Task: estimate the r2SCAN+rVV10 result for B1 lead monosulfide.
Answer: unit-cell volume 209.8 Å³ and number of atoms in the cell 8

Q: What does r2SCAN+rVV10 give for orthorhombic Sb2 Te3 Zn4 in P222_1, no. 17?
A: The unit cell volume is 533.0 Å³ and the number of formula units Z is 2.

Task: estimate the r2SCAN result for CaCoSi3 in I4mm.
Answer: volume of the conventional unit cell 156.9 Å³ and number of formula units Z 2

Q: What does r2SCAN+D4 give for monoclinic Cl5 O1 P1 in Cm, no. 8?
A: The volume of the unit cell is 392.4 Å³ and the number of formula units Z is 2.